{"compound": "Tl3Al13S21", "space_group": "Cm", "method": "DFT-r2SCAN", "electron DOS effective mass [m_e]": 2.1, "effective density of states at the conduction band edge at room temperature [cm^-3]": 7.7e+19, "energy difference between the first and second conduction bands [eV]": 0.00, "effective hole mass [m_e]": 8.8, "effective hole mass for density of states calculations [m_e]": 5.5, "effective DOS N_v (T = 300 K) [cm^-3]": 3.2e+20}
{"compound": "PdBiSb", "space_group": "F-43m", "method": "r2SCAN+rVV10", "real dielectric function ε_1(633 nm)": -4.8, "absorptive part ε_2 of the complex permittivity for 633 nm light": 19}
{"compound": "Ca2Rh2Sb(010) surface", "space_group": "C2/c", "system": "film 11.3 angstroms in thickness", "method": "HISS", "work function φ [eV]": 3.46}
{"compound": "Ta4Nb2Al7", "space_group": "R-3m", "method": "DFT-r2SCAN", "magnetization M [μB/atom]": 0.00}
{"compound": "cubic CdS(110)/BaSiO3(001) heterointerface", "method": "r2SCAN+rVV10 with HSE06 band edges", "VBO (CdS − BaSiO3) [eV]": 1.50, "CBO (CdS − BaSiO3) [eV]": -2.85}
{"compound": "LiRhSnO4", "space_group": "Imma", "method": "DFT-r2SCAN", "heat of formation [eV atom⁻¹]": -1.63}
{"compound": "YAl4N5", "space_group": "Pmn2_1", "method": "DFT-r2SCAN", "magnetization M [μB/atom]": 0.00}
{"compound": "EuZn2Ge2", "space_group": "P4/nmm", "method": "DFT-r2SCAN", "one-dimensional rms displacement of Eu atoms at 0 K [Å]": 0.039, "one-dimensional rms displacement of Zn atoms at 0 K [Å]": 0.048, "one-dimensional rms displacement of Ge atoms at 0 K [Å]": 0.044}